First-principles data

At the DFT (r2SCAN) level, rhombohedral Ba2 Ni1 Rh1 Zn6 [R-3m] shows a volume of 21.4 Å³/atom. At the DFT (r2SCAN) level, orthorhombic Eu1 Pd1 Pt1 [Imma] shows a net magnetic moment of 2.34 μB/atom. At the DFT (r2SCAN) level, HfZrCo [Fmmm] shows a formation energy of -0.19 eV/atom. At the DFT (r2SCAN) level, Ag3Sn2Ge3P6 [I-43m] (at 600 K) shows a median free path (heat carriers) of 7.7 nm, a median speed (heat carriers) of 1.9 km/s and a median lifetime (heat carriers) of 3.3 ps. At the r2SCAN+rVV10 level, rhombohedral As1 H1 Ra1 [R3m] shows a volume of 28.2 Å³/atom. At the DFT (r2SCAN) level, tetragonal Mg1 Ru2 Ta1 [P4/mmm] shows a resistivity times mean free path along worst axis of 13.8 ×10⁻¹⁶ Ω m². At the r2SCAN+rVV10 level, a rhombohedral RbPrSe2 (10-14)/trigonal HfS2 (0001) stack shows a work of separation of 0.310 J/m², a shortest distance across of 3.39 Å and an interface dipole of -0.483 eV. According to hybrid DFT (HSE06), orthorhombic I3 In1 Tl2 [Immm] has a theoretical band gap of 2.10 eV. At the DFT (r2SCAN) level, monoclinic Rh3 Zn7 [C2/m] (remark: metallic, and in good metals electrons carry most of the heat) shows a bulk over shear modulus of 2.55, a longitudinal sound speed of 4.98 km/s, a transverse sound speed of 2.53 km/s, a mean sound speed of 2.83 km/s, a Debye temperature of 354 K and a minimum lattice thermal conductivity of 0.98 W/(m K). According to DFT (r2SCAN), tetragonal Ge1 In1 Pt5 [P4/mmm] has an elastic constant (C11) of 283 GPa, an elastic constant (C12) of 194 GPa, an elastic constant (C13) of 166 GPa, an elastic constant (C33) of 284 GPa, an elastic constant (C44) of 75.7 GPa and an elastic constant (C66) of 104 GPa. According to DFT-PBEsol, orthorhombic C1 N3 Ti5 W3 [Imm2] (4 GPa) has a density of states within about 0.4 eV of the Fermi level of 0.597 states/eV per atom. According to r2SCAN+rVV10, In2SnTe [I-42d] (at 600 K) has a frequency below which heat is carried in 100 nm grains (50%) of 32 cm-1 and a frequency below which heat is carried in 100 nm grains (90%) of 82 cm-1. According to hybrid DFT (HSE06), a complex of a substitutional germanium impurity at the silicon site and a silicon antisite on the nitrogen site (Ge_{Si}–Si_{N}) in beta-silicon nitride (remark: Ge_Si–Si_N can rearrange into a lower defect) has a metastable transition level above valence band (-1/-2) of 5.77 eV and a metastable transition level below conduction band (-1/-2) of 0.01 eV. According to DFT (r2SCAN), orthorhombic Ca1 In1 Zn1 [Pnma] (remark: metallic, and in good metals electrons carry most of the heat) has a bulk over shear modulus of 1.48, a longitudinal sound speed of 4.26 km/s, a transverse sound speed of 2.54 km/s, a mean sound speed of 2.81 km/s, a Debye temperature of 291 K and a minimum lattice thermal conductivity of 0.63 W/(m K). At the r2SCAN+U shifted to the HSE06 gap level, monoclinic F2 Fe1 Li3 O2 [P2/c] shows a refractive index at long wavelengths of 1.74, an electronic permittivity of 3.03, a refractive index at 589 nm of 1.78, a birefringence at long wavelengths of 0.126, a birefringence at 589 nm of 0.151 and a Abbe number of 24. At the r2SCAN+rVV10 level, cubic Br6 Cs2 Li1 Tl1 [Fm-3m] shows an electron density of states mass of 0.29 m_e, an effective density of conduction states at 300 K of 4e+18 per cm³, a distance to the next conduction band of 4.66 eV, a hole mass of 1.7 m_e, a hole density of states mass of 6.4 m_e and an effective density of valence states at 300 K of 4e+20 per cm³.